Calculated properties

[r2SCAN+rVV10] CsPb2InBr8 [P-1, No. 2]: mean net atomic charge of Cs from Bader analysis = 0.87 e, mean net atomic charge of Pb from Bader analysis = 1.20 e, mean net atomic charge of In from Bader analysis = 1.52 e, mean net atomic charge of Br from Bader analysis = -0.60 e
[r2SCAN+rVV10] C10H10Br2Cl6N2Sn [P2_1/c, No. 14]: mean net atomic charge of N from Bader analysis = -1.34 e, mean net atomic charge of H from Bader analysis = 0.22 e, mean net atomic charge of Sn from Bader analysis = 2.15 e, mean net atomic charge of C from Bader analysis = 0.21 e, mean net atomic charge of Br from Bader analysis = 0.06 e, mean net atomic charge of Cl from Bader analysis = -0.64 e
[r2SCAN meta-GGA] K2EuF6 [Immm]: mean net atomic charge of K from Bader analysis = 0.90 e, mean net atomic charge of Eu from Bader analysis = 2.46 e, mean net atomic charge of F from Bader analysis = -0.71 e
[r2SCAN+rVV10] C10H15Cl2N3Zn [P-1, No. 2]: mean net atomic charge of N from Bader analysis = -1.25 e, mean net atomic charge of H from Bader analysis = 0.06 e, mean net atomic charge of Zn from Bader analysis = 1.21 e, mean net atomic charge of C from Bader analysis = 0.30 e, mean net atomic charge of Cl from Bader analysis = -0.70 e
[r2SCAN meta-GGA] Mn2FeNi [I-4m2, No. 119]: mean net atomic charge of Mn from Bader analysis = 0.33 e, mean net atomic charge of Fe from Bader analysis = -0.05 e, mean net atomic charge of Ni from Bader analysis = -0.62 e
[r2SCAN meta-GGA] K4Zr5O12 [P-3m1]: mean net atomic charge of K from Bader analysis = 0.83 e, mean net atomic charge of Zr from Bader analysis = 2.61 e, mean net atomic charge of O from Bader analysis = -1.37 e
[r2SCAN meta-GGA] ScPtAlSi [C2/m, No. 12]: mean net atomic charge of Sc from Bader analysis = 1.57 e, mean net atomic charge of Pt from Bader analysis = -2.75 e, mean net atomic charge of Al from Bader analysis = 1.22 e, mean net atomic charge of Si from Bader analysis = -0.04 e
[r2SCAN meta-GGA] Hf5Zr5Sn6 [Amm2]: mean net atomic charge of Hf from Bader analysis = 0.96 e, mean net atomic charge of Zr from Bader analysis = 1.10 e, mean net atomic charge of Sn from Bader analysis = -1.72 e